DFT results

Si5GeSn4 (P1, No. 1) by GGA-PBE -> conventional cell volume 263.5 Å³, number of formula units Z 1
SrOs2O6 (P-31m, No. 162) by MACE-MPA-0 (machine-learned potential) -> conventional cell volume (Z = 1) 132.0 Å³, volume per atom 14.67 Å³
Ti5Se4 (I4/m, No. 87) by GGA-PBEsol -> conventional cell volume 315.4 Å³, number of formula units Z 2
2H-YCuO2 (P6_3/mmc, No. 194) by PET-OMat-S (machine-learned potential) -> conventional cell volume 124.5 Å³, number of atoms in the cell 8
Mg3WAs3 (Cmcm, No. 63) by r²SCAN -> conventional cell volume (Z = 4) 559.2 Å³
Y2C electride by r2SCAN+D3 -> conventional cell volume (hexagonal axes, 9 atoms) 205.5 Å³
Cs4ZnAsP (R3m, No. 160) by HSE06 -> conventional cell volume (hexagonal axes, 21 atoms) 948.5 Å³
Pd4ZnPb (P-6m2, No. 187) by PET-OMat-S (machine-learned potential) -> conventional cell volume 100.8 Å³, number of formula units Z 1
NiCu (P3m1, No. 156) by MEAM (force field) -> conventional cell volume (Z = 2) 45.38 Å³
Hf4C (Pm-3m, No. 221) by PET-OMAD-S (machine-learned potential) -> conventional cell volume 92.01 Å³, number of formula units Z 1
Mg2Sn2Se3Te (Cm, No. 8) by LDA -> conventional cell volume 392.1 Å³, number of formula units Z 2
W3ReO12 (Cm, No. 8) by PET-OMAD-S (machine-learned potential) -> conventional cell volume 437.4 Å³, number of atoms in the cell 32
GeO2 (Pna21) by SevenNet-l3i5+D3(BJ) (machine-learned potential) -> conventional cell volume 183.4 Å³, number of atoms in the cell 12, volume per atom 15.28 Å³
MgTiIrTl (F-43m, No. 216) by PET-OMAD-S (machine-learned potential) -> conventional cell volume (16 atoms) 268.5 Å³
Li9BiSb2 (Immm, No. 71) by GGA-PBE -> conventional cell volume (Z = 2) 441.9 Å³, volume per atom 18.41 Å³
CaMg2PAs (P3m1, No. 156) by LDA -> conventional cell volume 106.5 Å³, number of atoms in the cell 5